Simulation summary

According to PBEsol, matlockite-type BaFI (P4/nmm) has a volume of the unit cell (6 atoms) of 166.5 Å³ and a volume per atom of 27.75 Å³.

At the r²SCAN level, monoclinic Ni₂Pt₂Pd₂Fe₃ (Cm, no. 8) shows a volume of the unit cell (18 atoms) of 239.4 Å³ and a volume per atom of 13.30 Å³.

According to r²SCAN+U, trigonal Fe₂AgBa₃O₉ (P3̄m1, no. 164) has a volume of the unit cell of 194.2 Å³ and a number of atoms in the cell of 15.

At the PBEsol level, monoclinic Na₂S₂O₅ (P2₁/m, no. 11) shows a volume of the unit cell (Z = 2) of 253.9 Å³.